ZnInGaGeN4 in Pm | HISS+SOC | volume of the conventional unit cell (Z = 1) 97.08 Å³ | volume per atom 12.13 Å³
CaBe2Ge2-type YIr2Si2 | r2SCAN | volume of the conventional unit cell (Z = 2) 165.7 Å³